We ran r²SCAN on MoNiGa in I4mm and found that its unit cell volume is 79.16 Å³ and its number of atoms in the cell is 6.
When hexagonal La<sub>2</sub>O<sub>3</sub> in P-3m1 is calculated with rVV10, the unit cell volume (Z = 1) is 84.25 Å³.
We ran BEEF-vdW on TlHgCl3 in Pnma and found that its unit cell volume is 670.6 Å³ and its number of formula units Z is 4.
We ran EAM (force field) on Fe<sub>2</sub>Co in Fmmm and found that its unit cell volume (Z = 4) is 137.7 Å³ and its volume per atom is 11.48 Å³.
We ran PET-OMAD-S (machine-learned potential) on TiHfCN in R3m and found that its unit cell volume (hexagonal axes) is 128.8 Å³ and its number of formula units Z is 3.
We ran HSE on CaNiN in P4<sub>2</sub>/mmc and found that its unit cell volume (6 atoms) is 87.66 Å³.
We ran r²SCAN on CaRh<sub>2</sub>B<sub>2</sub> in I4/mmm and found that its unit cell volume is 146.3 Å³ and its number of atoms in the cell is 10.
We ran PBE+D3(BJ) on CuPt-ordered GaAlAs<sub>2</sub> in R3m and found that its unit cell volume (hexagonal axes) is 277.9 Å³ and its number of formula units Z is 3.